[PBE] La2MnVO6 in No. 14: cell volume V (Z = 2) = 249.6 Å³, volume per atom = 12.48 Å³
[r2SCAN] MoRu3 in No. 25: unit cell volume = 55.96 Å³, number of formula units Z = 1
[r2SCAN] LaNbGe in No. 129: unit-cell volume (6 atoms) = 141.6 Å³, volume per atom = 23.60 Å³
[PBE] Ba2SrTi3O9 in No. 8: cell volume V = 390.3 Å³, number of formula units Z = 2
[r2SCAN] LaGaSiN in No. 129: cell volume V = 142.9 Å³, number of atoms in the cell = 8
[r2SCAN] Al6N3As2Sb in No. 8: unit cell volume = 392.9 Å³, number of formula units Z = 2
[PBEsol] Li2TaVS4 in No. 38 (remark: doubtful: it relaxed to a cell whose proportions differ from the given one's by over 8%): cell volume (16 atoms) = 234.3 Å³
[mBEEF] Y2B in No. 166: unit-cell volume (hexagonal axes, Z = 3) = 244.6 Å³
[PBE] Ni6AlSi in P4/mmm: volume of the unit cell (Z = 1) = 88.48 Å³
[r2SCAN] RhRu3 in No. 194: unit cell volume = 108.2 Å³, number of atoms in the cell = 8, volume per atom = 13.53 Å³
[PET-OMAD-S (machine-learned potential)] Ba3Li2Zn in No. 123: cell volume V = 222.3 Å³, number of formula units Z = 1
[TM] SrNi2B2N in No. 139: unit-cell volume (12 atoms) = 133.2 Å³